When AgTi in contact with HfO$_{2}$ is calculated with r²SCAN (remark: a learned potential made the glass), the work function of the separated electrode is 3.630 eV and the unrelaxed work of separation is 2.192 J/m2.
We ran r²SCAN on largely disordered Al$_{3}$Au in contact with Al$_{2}$O$_{3}$, interfacial oxygen 2 nm⁻² (remark: a learned potential made the glass) and found that its work function of the separated electrode is 4.586 eV and its unrelaxed work of separation is 2.797 J/m2.
When CaNi in contact with ZrO$_{2}$ is calculated with r²SCAN (remark: a learned potential made the glass), the work function of the separated electrode is 2.87 eV and the unrelaxed work of separation is 2.81 J/m2.
When crystalline TaV in contact with Al$_{2}$O$_{3}$, interfacial oxygen 4.5 nm⁻² is calculated with r²SCAN (remark: a learned potential made the glass), the work function of the separated electrode is 4.665 eV and the unrelaxed work of separation is 2.352 J/m2.
When crystalline HfTa in contact with HfO$_{2}$, interfacial oxygen 2 nm⁻² is calculated with r²SCAN (remark: a learned potential made the glass), the work function of the separated electrode is 3.855 eV and the unrelaxed work of separation is 3.541 J/m2.
When largely disordered AlSc on amorphous ZrO2 with 4.5 O/nm² between them is calculated with r²SCAN (remark: a learned potential made the glass), the work function of the separated electrode is 3.447 eV.